At the DFT-r2SCAN level, GaBa2O3 in C2/m shows a theoretical electronic band gap of 2.18 eV.
At the DFT-r2SCAN level, Y3Rh9Ga3Si2 in P-62m shows a real part ε1 of the complex permittivity for 633 nm light of 1.7 and an Im(ε) at 633 nm of 21.
At the r2SCAN+rVV10 level, a Sn(100)/DyNiSb(110) junction (remark: this method failed a lab check: work of separation) shows a work of separation (WoS) of 1.39 J/m^2.
According to DFT-r2SCAN, TlPO3 in P21/c has an energy above the convex hull of 0.0 meV atom⁻¹, a cohesive energy (E_coh) of 4.78 eV/atom, a ρ_calc of 5.74 g/cm³ and a formation energy E_f calculated with spin–orbit coupling (SOC) of -1.947 eV/atom.